Computed values

crystal; space group; theory; remark; total spin moment [μB per formula unit]
monoclinic Co3Ag4Cu; P2/m; MS0; another spin order may be lower; 6.12
tetragonal Ca2Cu3O4Cl2; I4/mmm; DFT-PBEsol; -; 0.72
orthorhombic NbPtAu; Imm2; DFT-PBEsol; -; 0.00
Tl-2212 (Tl2Ba2CaCu2O8); -; DFT (LDA); -; 0.00
trigonal CdMnSe2; P-3m1; DFT (r2SCAN); not the ground state; 5.0
orthorhombic Sc12Co2Ru2IrSn; Immm; DFT (r2SCAN); the magnetic order is undecided; 0.10
tetragonal Sr2MnCoO6; P4/mmm; AM05; other calculations of this phase find no net moment; 4.92
trigonal WMoTeSe3; P3m1; hybrid DFT (HSE06); -; 0.00
Cu2CoSiO4; Pmn21; PBE+U; other calculations of this phase find no net moment; 3.00
monoclinic MgZnBeS3; Cc; r2SCAN+rVV10; -; 0.00
hexagonal ZrFe5Ge; P63/mmc; DFT (r2SCAN); -; 0.00
monoclinic Sc4TiAsTe2; P2/m; DFT (r2SCAN); not the ground state; 3.19
RaPoF6; R-3m; DFT (r2SCAN); -; 0.00
trigonal Co2AgGa2; P-3m1; DFT (LDA); -; 0.00
orthorhombic MnIrNiAl; Pmmm; rMS-RPBEl; another spin order may be lower; 4.46
hexagonal WReSe2Te2; P-6m2; PBE+D3(BJ); -; 0.00
tetragonal LaNiCoGe2; I-4m2; DFT-PBEsol; -; 1.26
tetragonal RbNaSO4; I-4; r2SCAN+rVV10; -; 0.00
Na5NpSe6; C2/m; r2SCAN+rVV10; -; 0.00
rhombohedral Na2HgMnCl6; R3; rMS-RPBEl; another spin order may be lower; 5.0
orthorhombic perovskite CdSnO3; -; hybrid DFT (HSE06); -; 0.00
orthorhombic Hf3O3N2; Cmcm; DFT (r2SCAN); -; 0.00
monoclinic LiAc2TaO6; P21/c; DFT (r2SCAN); -; 0.00
orthorhombic K2La2ZrO6; Cmcm; DFT (r2SCAN); -; 0.00